Formula  Space group  System  Theory  Remark  Result
CdZnSe2  I-42d  Zn vacancy  r2SCAN+rVV10 with HSE06 band edges  further charges may be stable  number of unpaired electrons in the +2 charge state 0.00; number of unpaired electrons in the -1 charge state 1; number of unpaired electrons in the -2 charge state 0.00
Ca2ZnSi2O7  P-421m  -  r²SCAN  -  electron DOS effective mass 0.48 m0; CB effective density of states at room temperature 8.4e+18 cm⁻³; gap to the next-higher conduction band 1.59 eV; effective mass of holes 3.7 m0; DOS effective mass m*<sub>DOS</sub> (holes) 4.0 m0; hole effective density of states (Nv) at room temperature 2e+20 cm⁻³
GdZn<sub>3</sub>O<sub>4</sub>  P2<sub>1</sub>/m  -  the learned potential PET-OMATPES, at its own relaxed structure and not DFT's  -  V<sub>0</sub> (MLIP-relaxed structure) 13.12 Å³ per atom; MLIP formation energy (MLIP-relaxed structures) -2.106 eV per atom; energy relative to competing phases from a machine-learning potential at its own optimized geometries 77 meV/atom
C<sub>19</sub>H<sub>15</sub>N<sub>3</sub>O<sub>3</sub>  P-1  -  r2SCAN+rVV10  -  theoretical direct band gap 2.51 eV
Pt9Sn2Bi  P4/mmm  -  r²SCAN  -  D(E<sub>F</sub>) with spin-orbit interaction 0.37 per eV per atom
Li<sub>2</sub>HgGeSe<sub>4</sub>  I-42m  -  the RPA on formation and cohesion (on r2SCAN's orbitals)  -  RPA formation energy -0.76 eV per atom; RPA cohesive energy 2.84 eV per atom
RbBCl<sub>3</sub>  Pnnm  -  HSE  -  theoretical energy band gap 6.21 eV
Fe<sub>2</sub>Al<sub>2</sub>S<sub>5</sub>  P2/c  -  r2SCAN+rVV10  -  exfoliation energy (E<sub>exf</sub>) 16.0 meV Å⁻²; E<sub>exf</sub> (no vdW term) 2.57 meV Å⁻²
BaLaCoO<sub>4</sub>  P2<sub>1</sub>2<sub>1</sub>2<sub>1</sub>  -  r2SCAN+U  -  valence-band separation E<sub>v1</sub> − E<sub>v2</sub> within the VBM spin channel 0.00 eV
LaMg<sub>4</sub>In<sub>15</sub>  P4/mmm  -  r²SCAN  -  zz component of the La electric-field-gradient tensor in its principal axis system 4.49 ×10²¹ V/m²; La quadrupolar asymmetry parameter η<sub>Q</sub> 0.00; La NQCC (absolute value) 22.4 MHz; frequency of the uppermost La NQR line 4.79 MHz
kesterite Cu<sub>2</sub>BeSnSe<sub>4</sub>  -  Sn antisite on the Cu site, Wyckoff position 2c at (0, 0.5, 0.25), growth conditions giving the defect its lowest formation energy  r2SCAN with HSE06 band edges  further charges may be stable  ΔH<sub>f</sub> (E<sub>F</sub> = E<sub>VBM</sub> + E<sub>g</sub>/2) 2.02 eV
BaSr<sub>4</sub>O<sub>5</sub>  C2/m  -  GGA-PBEsol  without LO-TO splitting  top zone-centre optical mode 403 1/cm
LaMoN3  R3c  -  r²SCAN  -  N 2p orbital occupancy per atom 3.9; occupied N 2p band centre relative to the VBM -2.66 eV
Sr3Cu4Ge4  Immm  -  r²SCAN  -  Im ε<sub>inter</sub> at ħω = 0.5 eV 50; Im ε<sub>inter</sub> at ħω = 0.75 eV 25; Im ε<sub>inter</sub> at ħω = 1 eV 26; Im ε<sub>inter</sub> at ħω = 1.25 eV 15; Im ε<sub>inter</sub> at ħω = 1.5 eV 15; Im ε<sub>inter</sub> at ħω = 2 eV 8.6
Ru<sub>7</sub>Co<sub>3</sub>  P-6m2  -  GGA-PBEsol  -  lattice parameter a 2.653 angstrom; cell parameter along the c axis 20.54 angstrom; ρ<sub>calc</sub> 11.73 g cm⁻³; mean nearest-neighbour (NN) spacing 2.540 angstrom
Eu<sub>2</sub>Ir<sub>2</sub>GeC  Immm  -  r²SCAN  -  Im ε<sub>inter</sub> at ħω = 0.5 eV 38; Im ε<sub>inter</sub> at ħω = 0.75 eV 36; Im ε<sub>inter</sub> at ħω = 1 eV 25; Im ε<sub>inter</sub> at ħω = 1.25 eV 26; Im ε<sub>inter</sub> at ħω = 1.5 eV 18; Im ε<sub>inter</sub> at ħω = 2 eV 8.6